LuMgCo4 (F-43m) by r2SCAN -> volumetric mass density 8.61 g/cm^3, formation energy with respect to competing phases 2 meV/atom, cohesive energy Ec 4.28 eV atom⁻¹, DOS(EF) 1.02 per eV per atom
Cs5AuAs2 (R-3m) by r2SCAN+rVV10 -> volume per atom 39 Å³/atom